Computed values

Crystal	Space group	Method	Direct absorption onset at α = 1 μm⁻¹ [eV]	Computed absorption onset energy minus bandgap [eV]	Direct absorption onset at α = 10 μm⁻¹ [eV]	Direct optical absorption coefficient α at λ = 589 nm [per μm]	Ideal solar cell efficiency for a 0.5 μm thick absorber with direct absorption only [%]
trigonal NaCdInBr$_{6}$	P312, #149	r2SCAN+rVV10 shifted to the HSE06 gap	3.66	0.11	4.46	0.00	0.7
monoclinic RbLaCdO$_{3}$	P2$_{1}$/m, #11	r2SCAN shifted to the HSE06 gap	3.85	0.24	4.39	0.00	0.2
KCmO2	R-3m	r2SCAN shifted to the HSE06 gap	4.28	0.26	4.66	0.00	0.0
triclinic C$_{8}$H$_{12}$NNaO$_{10}$	P-1, #2	r2SCAN+rVV10 shifted to the HSE06 gap	3.84	0.08	4.00	0.00	0.2
monoclinic NaTlZnCl$_{4}$	P2$_{1}$/m, #11	r2SCAN shifted to the HSE06 gap + SOC	5.13	0.24	5.22	0.00	0.0
monoclinic AgRh(SO$_{4}$)$_{2}$	C2/m, #12	r2SCAN shifted to the HSE06 gap	3.14	0.05	3.65	0.00	3.1
triclinic C$_{12}$H$_{15}$Br$_{3}$	P-1, #2	r2SCAN+rVV10 shifted to the HSE06 gap	4.17	0.15	4.31	0.00	0.0
Mo2O3	R-3c	r2SCAN+U shifted to the HSE06 gap	2.88	0.08	3.10	0.00	5.8
monoclinic Ac$_{2}$SnBr$_{8}$	C2/m, #12	r2SCAN+rVV10 shifted to the HSE06 gap	3.64	0.27	4.12	0.00	0.7
orthorhombic Li$_{4}$GeO$_{4}$	Cmcm, #63	r2SCAN shifted to the HSE06 gap	6.24	0.05	6.75	0.00	0.0
orthorhombic MgGaBr$_{3}$	Pnma, #62	r2SCAN+rVV10 shifted to the HSE06 gap	3.91	0.61	4.22	0.00	0.1
tetragonal Ba$_{3}$SrS$_{4}$	P4/mmm, #123	r2SCAN+rVV10 shifted to the HSE06 gap	3.26	0.14	3.67	0.00	2.5